DFT results

At the r2SCAN+D4 level, ordered Cd0.5Zn0.5Se in P3m1, no. 156 shows a unit cell volume of 101.9 Å³ and a number of atoms in the cell of 4.

At the PET-OMat-S (machine-learned potential) level, AuCuIn2 in P-3m1, no. 164 shows a unit cell volume of 85.20 Å³, a number of formula units Z of 1 and a volume per atom of 21.30 Å³.

According to DFT (PBEsol), TiTaNbRh in P4mm, no. 99 has a cell volume V (Z = 1) of 64.24 Å³.

At the DFT (PBEsol) level, Ba4AsSe2Cl in P2/m shows a cell volume V of 279.6 Å³ and a number of formula units Z of 1.

According to DFT (r2SCAN), Sc2CuSb4 in P-4m2, no. 115 has a volume of the conventional unit cell (7 atoms) of 161.9 Å³.

According to SevenNet-l3i5 (machine-learned potential), ordered Hf0.25Ti0.75O2 in C222, no. 21 has a conventional cell volume of 296.4 Å³, a number of atoms in the cell of 24 and a volume per atom of 12.35 Å³.

According to r2SCAN+rVV10, NaTl2BiF6 in R-3, no. 148 has a volume of the unit cell (hexagonal axes) of 522.3 Å³ and a number of atoms in the cell of 30.

According to DFT (r2SCAN), Mg3Ni3Rh8Ga2 in Pm-3m has a conventional cell volume (16 atoms) of 215.5 Å³.